Simulation summary

Task: estimate the r2SCAN result for cubic zinc scandium sulfide ZnSc2S4 in Fd-3m.
Answer: D_calc 3.26 g/cc, energy above the convex hull of competing phases 3 meV atom⁻¹ and cohesive energy 4.90 eV/atom

Q: What does r2SCAN+rVV10 give for monoclinic silver bismuth sulfide AgBi4S7 in Cm (remark: has imaginary modes; without LO-TO splitting)?
A: The highest optical phonon frequency at Γ is 297 cm^-1.

Task: estimate the r2SCAN result for Ba2TiSnO6 in P4/mmm.
Answer: cell length a 4.074 Å, lattice parameter c 8.114 Å, D_calc 6.624 g/cc, average nearest-neighbour interatomic distance 2.172 Å, shortest bond length from Sn to its first coordination sphere 2.037 Å and first-shell Sn bond distance (max.) 2.101 Å

Task: estimate the r2SCAN result for NaP4N7 in C2/c.
Answer: elastic tensor component C44 102 GPa, elastic tensor component C55 53.4 GPa, elastic tensor component C66 77.7 GPa, elastic tensor component C15 4.2 GPa, elastic tensor component C25 -21.5 GPa and elastic tensor component C35 -17.4 GPa

Q: What does r2SCAN give for tetragonal yttrium beryllium oxide Y2BeO4 in I4/mmm?
A: The formation energy is -3.5 eV/atom.

Q: What does r2SCAN+rVV10 give for monoclinic BrCl6KV in C2?
A: The site-resolved magnetic moment (V) is 0.93 μB.

Q: What does rVV10 give for trigonal I2Sr2Te in P-3m1 (+1% biaxial strain in the (0001) plane)?
A: The V/N is 42 Å^3/atom.

Task: estimate the r2SCAN with HSE06 band edges result for the Al self-interstitial (Al_i) in alpha-strontium aluminate (in the growth that favours it most) (remark: further charges may be stable).
Answer: defect formation enthalpy with the Fermi energy at midgap -0.35 eV

Task: estimate the PET-OMat-S (machine-learned potential) result for orthorhombic NbRhPt3 intermetallic in Cmcm.
Answer: V/N 16 Å^3/atom

Task: estimate the r2SCAN result for tetragonal As3La2PRh4 in P-4m2.
Answer: net magnetic moment μ 0.0 μ_B/atom

Q: What does r2SCAN give for KNaTl2Cl4 in P2/m?
A: The lowest zone-center optical phonon frequency (negative if imaginary) is 29.34 cm^-1, the mean electronic dielectric constant ε_∞ is 3.109 and the long-wavelength index of refraction (isotropic average) is 1.763.

Q: What does PBEsol give for NaAg3TiS4 in P-43m?
A: The calculated direct gap E_g,dir is 1.878 eV.

Q: What does r2SCAN+U give for triclinic iron oxide Fe10O11 in P-1?
A: The bulk modulus B is 164 GPa.

Task: estimate the r2SCAN result for cubic Sc6Ni7Zn16 intermetallic in Fm-3m.
Answer: ε_2 at 0.5 eV excluding the intraband (Drude) term 123, ε_2 at 0.75 eV excluding the intraband (Drude) term 80, ε_2 at 1 eV excluding the intraband (Drude) term 49, ε_2 at 1.25 eV excluding the intraband (Drude) term 25, ε_2 at 1.5 eV excluding the intraband (Drude) term 15 and ε_2 at 2 eV excluding the intraband (Drude) term 15

Task: estimate the r2SCAN result for tetragonal Ca2ZnAl intermetallic in P4/mmm.
Answer: ε_2 at 0.5 eV excluding the intraband (Drude) term 130, ε_2 at 0.75 eV excluding the intraband (Drude) term 26, ε_2 at 1 eV excluding the intraband (Drude) term 11, ε_2 at 1.25 eV excluding the intraband (Drude) term 7.1, ε_2 at 1.5 eV excluding the intraband (Drude) term 8.4 and ε_2 at 2 eV excluding the intraband (Drude) term 13

Task: estimate the HSE06 result for Ca2MnNbO6 in P21/m.
Answer: highest Mn on-site moment magnitude within atom-centered spheres 3.37 μB